Simulation summary

Crystal & Space group & System & Theory & Remark & Result & experiment \\
\hline
CrTi$_{4}$Se$_{8}$ & C2/m & - & r2SCAN & - & stiffness coefficient c$_{44}$ 48.1 GPa; stiffness coefficient c$_{55}$ 30.7 GPa; stiffness coefficient c$_{66}$ 31.1 GPa; stiffness coefficient c$_{15}$ 0.7 GPa; stiffness coefficient c$_{25}$ -5.9 GPa; stiffness coefficient c$_{35}$ 5.2 GPa & - \\
Ba$_{2}$Pt$_{3}$CuSn$_{4}$ & P-4m2 & - & PET-OMat-S (machine-learned potential) & - & average volume per atom 24.8 Å3/atom & - \\
spinel MgSc$_{2}$Se$_{4}$ & - & point defect Co$_{\mathrm{Mg}}$ & r2SCAN with HSE06 band edges & - & (0/-) level relative to the valence band maximum 1.79 eV; (0/-) level's depth below the conduction band minimum 0.25 eV & - \\
Pd$_{9}$In$_{2}$Sb & P4/mmm & - & r2SCAN & - & mean imaginary part of the interband dielectric function from 800 to 2500 nm 42 & - \\
Ca$_{2}$LaAgTe$_{4}$ & P2/m & - & r2SCAN+rVV10 & - & stiffness coefficient c$_{44}$ 27.1 GPa; stiffness coefficient c$_{55}$ 26.8 GPa; stiffness coefficient c$_{66}$ 18.2 GPa; stiffness coefficient c$_{15}$ -8.4 GPa; stiffness coefficient c$_{25}$ 6.0 GPa; stiffness coefficient c$_{35}$ -1.7 GPa & - \\
NiAs-type NbS & - & - & PBEsol & - & density of electronic states g(E) within roughly 0.2 eV on either side of the Fermi level 0.654 states/eV per atom; mean magnitude of the group velocity on the Fermi surface 5.216 10⁵ m/s & - \\
La$_{6}$PdAg & I4/mmm & - & r2SCAN & - & spectral reflectance R(λ) at 450 nm 61 %; spectral reflectance R(λ) at 550 nm 60 %; spectral reflectance R(λ) at 633 nm 61 %; spectral reflectance R(λ) at 650 nm 62 % & - \\
Sc$_{2}$FeC$_{2}$ & Pnma & - & r2SCAN & - & maximum ρλ over the transport axes 48.6 ×10⁻¹⁶ Ω m²; charge-current spin polarization P$_{j}$ 2 % & - \\
Sc$_{4}$SbTe$_{3}$ & Cmmm & - & PBEsol & - & average volume per atom 24.5 Å3/atom & - \\
Li$_{2}$ZrAs$_{2}$ & P-3m1 & - & r2SCAN & - & (V$_{xx}$ − V$_{yy}$)/V$_{zz}$ at the As site 0.00; magnitude of C$_{Q}$(As) 5.55 MHz; frequency of the uppermost As NQR line 2.78 MHz & - \\
La$_{3}$Sn$_{7}$/SiGe(110) interface & - & - & r2SCAN with HSE06 band edges & this method failed its lab check & Schottky barrier Φ$_{n}$ 0.85 eV; Schottky barrier Φ$_{p}$ 0.18 eV & - \\
MgAl2S4 & Pnma & interstitial H & r2SCAN with HSE06 band edges & - & (+/-) level relative to the valence band maximum 2.34 eV; (+/-) level's depth below the conduction band minimum 1.72 eV & - \\
Ca$_{2}$Zn$_{2}$Si$_{3}$ & Cmcm & - & r2SCAN & - & average QTAIM charge of Ca 1.34 e; average QTAIM charge of Zn 0.03 e; average QTAIM charge of Si -0.91 e & - \\
PuP$_{2}$O$_{7}$ & Pa-3 & - & r2SCAN & - & formation energy relative to the convex hull 12 meV/atom; cohesive energy E$_{c}$ 5.72 eV atom⁻¹; D$_{calc}$ 4.07 g/cm³; heat of formation with spin-orbit effects included -2.744 eV atom⁻¹ & density 4.37 g/cm³ (cubic) \\
tetradymite-type Sb$_{2}$Te$_{2}$Se & R-3m & conduction electrons & r2SCAN + spin-orbit coupling & The undoped crystal's own electrons and holes change the coefficient by 10 μV/K or more up to 10¹⁸ per cm³ at 300 K, up to 10¹⁹ at 600 K and up to 10¹⁹ at 900 K, and the second set's often at heavier doping and lower temperature too. Those values, of which some even have their sign reversed, hang on the gap, and on giving electrons and holes the same relaxation time. r2SCAN usually makes a gap too narrow. HSE06 gives these bands a gap of 0.03 eV & maximum power factor per unit relaxation time (PF/τ) for Seebeck magnitudes ≥ 100 μV/K at 300 K 3.0 ×10¹⁰ W/(m K² s) & - \\
Cu$_{8}$Se$_{3}$S$_{3}$ & R-3m & - & r2SCAN & - & absorptive part of the interband relative permittivity at 0.5 eV 51; absorptive part of the interband relative permittivity at 0.75 eV 67; absorptive part of the interband relative permittivity at 1 eV 29; absorptive part of the interband relative permittivity at 1.25 eV 13; absorptive part of the interband relative permittivity at 1.5 eV 2.6; absorptive part of the interband relative permittivity at 2 eV 1.1 & - \\
Ba2GeTe2Se2 & P21/m & - & r2SCAN with independent particles and HSE06's gap, at long wavelengths & - & static birefringence Δn (IPA) 0.182; long-wavelength refractive index (IPA) 2.55 & - \\
GdAmV$_{2}$O$_{8}$ & I-4m2 & - & r2SCAN & - & VB1–VB2 splitting in the spin channel of the VBM 0.09 eV & - \\
Fe$_{2}$Pt$_{3}$Al & Cmmm & - & PET-OMat-S (machine-learned potential) & - & average volume per atom 14.1 Å3/atom & - \\
NiTeO$_{4}$ & Imma & - & HSE06 & - & magnitude of the largest Ni magnetic moment within atomic spheres 1.71 Bohr magnetons & - \\
tetragonal WO3 & P4/ncc & Ru substituting for W, 1 in 8 & CAM-B3LYP & - & total magnetization of the cell 2 Bohr magnetons; highest spin moment of any atom 0.959 Bohr magnetons & - \\
Ca$_{3}$Pt$_{2}$Zn & Pnma & - & r2SCAN & - & maximum ρλ over the transport axes 33.7 ×10⁻¹⁶ Ω m² & - \\
BaPbHgO$_{2}$Br$_{2}$ & Cm & - & revM06 & - & calculated energy band gap 5.53 eV & - \\
NaLiMgCl4 & P2/m & - & PBEsol & doubtful & harmonic mean of the directional hole effective masses 1.503 m_e & - \\
LaIrAsO & P4/nmm & - & r2SCAN & - & luminous transmittance T$_{lum}$ for a 10 nm thin film 42 %; hyperbolic bandwidth 0.46 eV; mean imaginary part of the interband dielectric function from 800 to 2500 nm 4.5 & - \\
Ag$_{2}$HfF$_{6}$ & P-62m & point defect Ta$_{\mathrm{Hf}}$ & r2SCAN with HSE06 band edges & further charges may be stable & emission bandwidth at 300 K for hole capture by a center of charge 0 0.68 eV & - \\
Y$_{2}$Ir$_{4}$ZnGa$_{3}$ & P-4m2 & - & r2SCAN & - & maximum ρλ over the transport axes 26.9 ×10⁻¹⁶ Ω m² & - \\
dimorphite (As$_{4}$S$_{3}$) & Pnma & biaxial ε$_{∥}$ = +0.5%, (001) plane & r2SCAN+D3(BJ) & - & m$_{e}$* 1.00 m_e & - \\
Mn2Sn & P63/mmc & - & r2SCAN & metallic, and in good metals electrons carry most of the heat & Pugh's ratio B/G 2.29; v$_{l}$ 3.91 km/s; shear-wave speed c$_{s}$ 2.06 km/s; mean acoustic wave velocity 2.30 km/s; Debye temp. 262 K; minimal lattice thermal conductivity (k$_{min}$) 0.66 W/mK & - \\
Ir$_{2}$Ga$_{2}$Sn & P-3m1 & - & HSE12 & - & density of electronic states g(E) within roughly 0.2 eV on either side of the Fermi level 0.314 states/eV per atom; Voigt–Reuss–Hill shear modulus 53.85 GPa; isotropic Young's modulus in the Voigt–Reuss–Hill (VRH) scheme 146.9 GPa; c$_{11}$ 261.9 GPa; c$_{12}$ 127.0 GPa; c$_{13}$ 137.0 GPa & - \\
LaPu2N4 & Cmc21 & - & HSE06 & - & calculated energy band gap 0.95 eV & - \\
TaV2Ru3 & P4/mmm & - & r2SCAN & - & maximum ρλ over the transport axes 29.0 ×10⁻¹⁶ Ω m² & - \\